First-principles data

Q: What does revTPSS give for D03 Ta3W (space group Fm-3m)?
A: The unit-cell volume is 272.3 Å³, the number of formula units Z is 4 and the volume per atom is 17.02 Å³.

Task: estimate the DFT (PBEsol) result for monoclinic indium silver oxide In3Ag5O4 (space group C2/m).
Answer: unit-cell volume 442.3 Å³ and number of formula units Z 2

Q: What does PET-OMat-S (machine-learned potential) give for orthorhombic tantalum zirconium vanadium silicide TaZrV2Si4 (space group Pmm2)?
A: The unit-cell volume is 121.7 Å³ and the number of atoms in the cell is 8.

Q: What does r2SCAN meta-GGA give for Ni6InTe2 (space group I-4m2)?
A: The unit-cell volume is 286.0 Å³, the number of formula units Z is 2 and the volume per atom is 15.89 Å³.

Task: estimate the r2SCAN meta-GGA result for MgNi4B4 (space group P42/n).
Answer: unit-cell volume (Z = 2) 177.3 Å³

Task: estimate the DFT (PBEsol) result for C2GeSi7 (space group R3m).
Answer: unit-cell volume (hexagonal axes) 476.8 Å³ and number of formula units Z 3

Q: What does r2SCAN+rVV10 give for monoclinic thallium ruthenium bromide Tl3RuBr6 (space group P21/c)?
A: The unit-cell volume is 620.6 Å³, the number of formula units Z is 2 and the volume per atom is 31.03 Å³.

Task: estimate the HSE06 hybrid DFT result for stannite Cu2ZnGeS4 (space group I-42m).
Answer: unit-cell volume 302.1 Å³ and number of formula units Z 2

Q: What does PET-OMAD-S (machine-learned potential) give for FeSi-type GaPd?
A: The unit-cell volume (8 atoms) is 116.1 Å³.

Task: estimate the HSE06 hybrid DFT result for orthorhombic strontium tantalum oxide Sr2Ta2O7 (space group Cmcm).
Answer: unit-cell volume 616.4 Å³ and number of formula units Z 4

Task: estimate the PET-OMAD-S (machine-learned potential) result for cubic intermetallic YNi3Al4 (space group Im-3m).
Answer: unit-cell volume (Z = 2) 236.3 Å³

Q: What does r2SCAN meta-GGA give for TiTaCN (space group C2/m)?
A: The unit-cell volume is 166.0 Å³ and the number of formula units Z is 4.

Task: estimate the r2SCAN meta-GGA result for hexagonal intermetallic NaLiHg (space group P-6m2).
Answer: unit-cell volume (Z = 1) 69.58 Å³

Task: estimate the MACE-MPA-0 (machine-learned potential) result for tetragonal ordered Hf0.25Zr0.75WN (space group I4mm).
Answer: unit-cell volume 324.7 Å³ and number of atoms in the cell 24

Q: What does HSEsol give for orthorhombic NiTeO3 (space group Pnma)?
A: The unit-cell volume is 224.0 Å³ and the number of formula units Z is 4.

Q: What does DFT (PBEsol) give for monoclinic potassium gallium sulfide KGaS2 (space group C2)?
A: The unit-cell volume is 480.0 Å³ and the number of atoms in the cell is 16.

Q: What does r2SCAN+U give for monoclinic copper mercury manganese oxide CuHgMn2O6 (space group C2/m)?
A: The unit-cell volume (Z = 2) is 286.6 Å³.

Q: What does r2SCAN meta-GGA give for tetragonal intermetallic NiPtSn4 (space group P4/mmm)?
A: The unit-cell volume is 128.7 Å³, the number of atoms in the cell is 6 and the volume per atom is 21.45 Å³.

Q: What does r2SCAN+U give for orthorhombic strontium copper iron oxide SrCuFeO3 (space group Cmce)?
A: The unit-cell volume (96 atoms) is 1445 Å³.

Task: estimate the r2SCAN meta-GGA result for orthorhombic intermetallic LaAuAl (space group Imm2).
Answer: unit-cell volume 284.0 Å³ and number of formula units Z 4

Task: estimate the DFT (PBEsol) result for B2 IrAl (space group Pm-3m).
Answer: unit-cell volume 26.72 Å³ and number of formula units Z 1

Task: estimate the r2SCAN+U result for orthorhombic lithium titanium vanadium oxide LiTiVO4 (space group Cmc21).
Answer: unit-cell volume (Z = 8) 565.0 Å³ and volume per atom 10.09 Å³

Task: estimate the SevenNet-l3i5 (machine-learned potential) result for tetragonal ordered Ga0.5Al0.5Sb (space group P-4m2).
Answer: unit-cell volume (4 atoms) 119.7 Å³

Task: estimate the PBE+D3(BJ) result for In (space group R-3m).
Answer: unit-cell volume (hexagonal axes, 3 atoms) 78.94 Å³ and volume per atom 26.31 Å³